Computed values

r2SCAN+rVV10 shifted to the HSE06 gap run on KIrH2Cl8 in P-1 finished: refractive index at long wavelengths = 2.44, electronic permittivity = 5.93, refractive index at 589 nm = 1.89, birefringence at long wavelengths = 0.441, birefringence at 589 nm = 1.552, onset of direct absorption at 1 per μm = 1.18 eV
r2SCAN+U+rVV10 shifted to the HSE06 gap run on Rb3K3MnBr8 in R-3m finished: refractive index at long wavelengths = 1.62, electronic permittivity = 2.62, refractive index at 589 nm = 1.64, birefringence at long wavelengths = 0.004, birefringence at 589 nm = 0.004, Abbe number = 36
r2SCAN shifted to the HSE06 gap run on Ca4YO(BO3)3 in Cm finished: refractive index at long wavelengths = 1.71, electronic permittivity = 2.92, refractive index at 589 nm = 1.73, birefringence at long wavelengths = 0.030, birefringence at 589 nm = 0.031, Abbe number = 59 [measured: size of the birefringence = 0.041 (single crystal, at 1064 nm); Ca4YO(BO3)3 (Cm): refractive index = 1.7152 (single crystal, at 1061 nm, middle principal value, Nd-doped)]
r2SCAN+rVV10 shifted to the HSE06 gap run on NaTl3In2Cl6 in C2/m finished: refractive index at long wavelengths = 2.21, electronic permittivity = 4.88, refractive index at 589 nm = 2.42, birefringence at long wavelengths = 0.095, birefringence at 589 nm = 0.245, onset of direct absorption at 1 per μm = 2.37 eV
r2SCAN shifted to the HSE06 gap run on Sr2IrNbO6 in Fm-3m finished: refractive index at long wavelengths = 2.37, electronic permittivity = 5.64, refractive index at 589 nm = 2.51, Abbe number = 12, onset of direct absorption at 1 per μm = 3.72 eV, calculated onset above band gap = 0.67 eV
r2SCAN shifted to the HSE06 gap run on K2IrO4 in C2/m finished: refractive index at long wavelengths = 2.31, electronic permittivity = 5.32, refractive index at 589 nm = 2.32, birefringence at long wavelengths = 0.648, birefringence at 589 nm = 0.777, onset of direct absorption at 1 per μm = 1.62 eV
r2SCAN shifted to the HSE06 gap run on adolfpateraite (KUO2(SO4)(OH)·H2O) finished: refractive index at long wavelengths = 1.68, electronic permittivity = 2.82, refractive index at 589 nm = 1.70, birefringence at long wavelengths = 0.119, birefringence at 589 nm = 0.117, Abbe number = 39
r2SCAN shifted to the HSE06 gap run on AlP in P4_2/mnm finished: refractive index at long wavelengths = 2.66, electronic permittivity = 7.06, refractive index at 589 nm = 2.84, birefringence at long wavelengths = 0.042, birefringence at 589 nm = 0.065, onset of direct absorption at 1 per μm = 3.56 eV [measured: AlP (F-43m): electronic permittivity = 7.5 (300 K); AlP (zincblende, F-43m): refractive index = 3 (298 K)]
r2SCAN+rVV10 shifted to the HSE06 gap run on C12H8Br2N2O2Ru in Pc finished: refractive index at long wavelengths = 1.91, electronic permittivity = 3.65, refractive index at 589 nm = 1.99, birefringence at long wavelengths = 0.141, birefringence at 589 nm = 0.162, Abbe number = 14
r2SCAN+rVV10 shifted to the HSE06 gap run on Na2YScTe4 in P2/m finished: refractive index at long wavelengths = 2.69, electronic permittivity = 7.25, refractive index at 589 nm = 3.18, birefringence at long wavelengths = 0.219, birefringence at 589 nm = 0.518, onset of direct absorption at 1 per μm = 2.26 eV
r2SCAN shifted to the HSE06 gap run on Ce4PuS10 in I4/m finished: refractive index at long wavelengths = 3.23, electronic permittivity = 10.4, refractive index at 589 nm = 4.95, birefringence at long wavelengths = 0.023, birefringence at 589 nm = 0.095, onset of direct absorption at 1 per μm = 1.74 eV
r2SCAN shifted to the HSE06 gap run on Dy2OSeF2 in P6_3/m finished: refractive index at long wavelengths = 2.12, electronic permittivity = 4.50, refractive index at 589 nm = 2.19, birefringence at long wavelengths = 0.105, birefringence at 589 nm = 0.127, Abbe number = 23